Calculated properties

According to HSE06, GaNbO4 [C2/m] (+4.5% biaxial strain in the (010) plane) has a d_max from Ga to its first coordination shell of 2.318 Å and an out-of-plane strain normal to (010) of -3.590 %.
At the GGA-PBEsol level, Mn3Ir4Ga [Pmmm] (-2.4% biaxial strain in the (001) plane) (remark: doubtful) shows a d_max from Ga to its first coordination shell of 2.773 Å and an out-of-plane strain normal to (001) of 2.267 %.
According to HSE06, Ga3AlPAs3 [No. 25] (uniaxial strain ε = -3% along [100]) has a d_max from Ga to its first coordination shell of 2.459 Å and a mean transverse normal strain of 0.676 %.